{"compound": "Rb2LaBiS4", "space_group": "P2/m", "system": "at 4 GPa", "method": "r2SCAN", "min. optical phonon freq. at Γ (imag. as negative) [cm-1]": 45.98}
{"compound": "cubic Ca6SnO8", "space_group": "Fm-3m", "system": "tin-on-calcium antisite defect", "method": "r²SCAN with HSE06 band edges", "remark": "further charges may be stable", "luminescence band width at 300 K for capture of a hole by the defect with charge 0 [eV]": 0.66}
{"compound": "orthorhombic CdMnGeO4", "space_group": "Pnma", "method": "r²SCAN+U+rVV10", "maximum local magnetic moment [Bohr magnetons]": 4.26, "saturation magnetic polarisation Js [T]": 0.00, "magnetic energy difference ΔE = E_other − EFM (lowest-energy other order) [meV per magnetic atom]": -6}
{"compound": "tetragonal Nb2VSn", "space_group": "P42/mmc", "method": "r2SCAN", "V spin moment magnitude (with SOC) [Bohr magnetons]": 1.63}
{"compound": "rhombohedral Ca2SeTe", "space_group": "R3m", "method": "PBEsol on HSE06 bands + spin-orbit coupling", "electron mobility averaged over all directions at 300 K [cm² V⁻¹ s⁻¹]": 36.39, "basal-plane electron mobility at 300 K [cm² V⁻¹ s⁻¹]": 43.79, "electron mobility (∥ c, 300 K) [cm² V⁻¹ s⁻¹]": 21.58, "hole mobility μh at 300 K (averaged over directions) [cm² V⁻¹ s⁻¹]": 41.10, "basal-plane hole mobility at 300 K [cm² V⁻¹ s⁻¹]": 53.04, "300 K hole mobility along the crystallographic c axis [cm² V⁻¹ s⁻¹]": 17.21}
{"compound": "CrMn2InN", "space_group": "P4/mmm", "method": "r2SCAN", "real part of the dielectric function at 633 nm": -0.84, "imaginary permittivity ε″ at 633 nm": 18}
{"compound": "hexagonal Mn3Fe2Ge3", "space_group": "P63/mcm", "method": "r2SCAN", "theoretical band gap [eV]": 0.0}
{"compound": "cubic Ba2FeInO6", "space_group": "Fm-3m", "method": "HSE06", "remark": "not the ground state", "bulk modulus B0 [GPa]": 144}
{"compound": "U2AsON", "space_group": "P3m1", "method": "r2SCAN", "Drude plasma energy ħΩ_p [eV]": 0.55, "vF,rms [×10⁵ m/s]": 0.93, "electrical resistivity times electron MFP [×10⁻¹⁶ Ω m²]": 164, "lowest free-carrier plasma energy [eV]": 0.52, "maximum plasma frequency [eV]": 0.57, "resistivity–mean free path product along the best axis [×10⁻¹⁶ Ω m²]": 158}
{"compound": "orthorhombic LaNi2Si", "space_group": "Cmcm", "method": "r2SCAN", "interband ε2 at 3 eV": 11, "interband ε2 at 5 eV": 7.2}
{"compound": "rhombohedral Li2AgBiF6", "space_group": "R3", "method": "r2SCAN", "min. optical phonon freq. at Γ (imag. as negative) [cm-1]": 74.04, "mean electronic dielectric constant ε∞": 2.885, "static refractive index n(0) averaged over directions": 1.699, "ne − no": -0.029}
{"compound": "monoclinic Ba4AsPI2", "space_group": "P2/m", "method": "r²SCAN+rVV10", "number of 3p electrons per phosphorus atom in filled states": 5.0, "P 3p-band center vs. VBM (occupied states) [eV]": -0.37, "number of 5p electrons per iodine atom in filled states": 5.7, "I 5p-band center vs. VBM (occupied states) [eV]": -3.52}
{"compound": "Bi2S2ICl", "space_group": "Pmm2", "method": "HSE06", "theoretical band gap [eV]": 1.8}
{"compound": "tetragonal Sr2CaRuO6", "space_group": "I4/m", "method": "r2SCAN", "volumetric mass density [g/cc]": 5.06}
{"compound": "cubic La3AlO", "space_group": "Pm-3m", "method": "r²SCAN, for the best-conducting or the mean polarisation", "remark": "above a zero of ε1 at 1.03 eV that is too damped to count", "ħω_p of the lowest plasmon (most conductive polarisation or polarisation average) [eV]": 8.46}
{"compound": "orthorhombic titanyl fluoride", "space_group": "C2221", "method": "r²SCAN+rVV10 and r²SCAN", "ν of the strongest IR band [cm-1]": 549, "integrated molar absorption coefficient of the strongest IR band [km/mol]": 1291, "total IR intensity [km/mol]": 5339, "highest polar LO phonon frequency [cm-1]": 1032}
{"compound": "rhombohedral CdZnSSe", "space_group": "R3m", "method": "PBEsol", "min. optical phonon freq. at Γ (imag. as negative) [cm-1]": 28.73}
{"compound": "cubic Ga7AlP8", "space_group": "F-43m", "system": "calculated at 300 K", "method": "r2SCAN", "median mean free path of heat-carrying phonons [nm]": 670, "median speed of heat-carrying phonons [km/s]": 3.2, "median τ of heat-carrying phonons [ps]": 210}
{"compound": "Sr2Au4AlGe3", "space_group": "P-4m2", "method": "r2SCAN", "average QTAIM charge of Sr [e]": 1.43, "average QTAIM charge of Au [e]": -1.16, "average QTAIM charge of Al [e]": 1.57, "average QTAIM charge of Ge [e]": 0.07}
{"compound": "ZnAl2S4", "space_group": "Fd-3m", "system": "N on S's site", "method": "r²SCAN with HSE06 band edges", "remark": "further charges may be stable", "N_unpaired (q = +1)": 0.00, "N_unpaired (q = 0)": 1, "N_unpaired (q = -1)": 0.00}
{"compound": "rhombohedral SrGa2Sb2", "space_group": "R-3m", "method": "r²SCAN+rVV10", "occupied Sb 5p band centre relative to EF [eV]": -3.14}
{"compound": "La2InSi2", "space_group": "Pbam", "system": "(100) surface, ending in half a plane of La over Si", "method": "r2SCAN", "work function [eV]": 2.6}
{"compound": "monoclinic praseodymium aluminium borate", "method": "r2SCAN", "mean on-site interatomic force constant (IFC) for Pr [N/m]": 240, "mean on-site interatomic force constant (IFC) for Al [N/m]": 307, "mean on-site interatomic force constant (IFC) for B [N/m]": 637, "mean on-site interatomic force constant (IFC) for O [N/m]": 374}
{"compound": "MgPdAu", "space_group": "P63/mmc", "method": "r2SCAN", "magnitude of the Pd quadrupole coupling constant [MHz]": 91.1, "highest pure quadrupole resonance frequency of palladium [MHz]": 27.3}
{"compound": "2H delafossite copper indium oxide", "system": "chlorine dopant on an oxygen site, in the growth environment that most promotes this defect", "method": "r²SCAN with HSE06 band edges", "remark": "further charges may be stable", "formation energy with the Fermi level at midgap [eV]": 1.87}
{"compound": "cubic TaZn7", "space_group": "Fm-3m", "method": "r2SCAN", "remark": "metallic, and in good metals electrons carry most of the heat", "ratio of bulk to shear moduli (K/G)": 2.82, "longitudinal speed of sound [km/s]": 4.29, "shear wave velocity [km/s]": 2.11, "Debye velocity [km/s]": 2.37, "Debye temperature θD [K]": 287, "minimum lattice thermal conductivity κ_min [W/mK]": 0.79}
{"compound": "AlB2-type BaGa2", "space_group": "P6/mmm", "system": "(11-20) surface, 17.5 Å film", "method": "r²SCAN+rVV10", "surface energy σ [J m-2]": 1.0}
{"compound": "triclinic Sb8Se3S9", "space_group": "P-1", "system": "free carriers (electrons)", "method": "r²SCAN + spin-orbit coupling", "Seebeck coefficient at 300 K and a carrier concentration of 1e+18 cm⁻³ [uV/K]": -526, "Seebeck coefficient at 300 K and a carrier concentration of 1e+19 cm⁻³ [uV/K]": -330, "Seebeck coefficient at 300 K and a carrier concentration of 1e+20 cm⁻³ [uV/K]": -145, "Seebeck coefficient at 300 K and a carrier concentration of 1e+21 cm⁻³ [uV/K]": -16}
{"compound": "orthorhombic Ag3PSe4", "space_group": "Pmn21", "method": "HSE06 + spin-orbit coupling", "undoped electrical conductivity over relaxation time along the a axis at 900 K [×10¹⁸ per Ω m s]": 0.0018, "ratio of b-axis electrical conductivity to relaxation time at 900 K without doping [×10¹⁸ per Ω m s]": 0.0013, "undoped conductivity σ along lattice vector c divided by scattering time τ at 900 K [×10¹⁸ per Ω m s]": 0.0012}
{"compound": "LaMg2Pt", "space_group": "Cmcm", "method": "r2SCAN", "closest Mg–Pt contact distance [Å]": 2.79, "closest La–Pt contact distance [Å]": 2.99}
{"compound": "orthorhombic sodium chromate(VI)", "space_group": "Cmcm", "system": "(001) slab, outermost layer half a layer of Na, subsurface O", "method": "r2SCAN", "theoretical Eg,surf [eV]": 3.12}
{"compound": "trigonal KNaMoBr6", "space_group": "P-31c", "method": "r²SCAN+U+rVV10", "Vzz(Br) [×10²¹ V/m²]": 27.4, "η of the EFG at Br": 0.27, "magnitude of the Br quadrupole coupling constant [MHz]": 204, "highest pure quadrupole resonance frequency of bromine [MHz]": 103}